Calculated properties

With r²SCAN, we obtain for α-Dy$_2$Si$_2$O$_7$ (remark: 4f levels left out) a formation energy relative to the convex hull of 0.0 meV per atom and a D$_{calc}$ of 6.26 g/cc. In the lab, it shows a density of 6.09 g/cm³ (type B (triclinic), powder, X-ray density).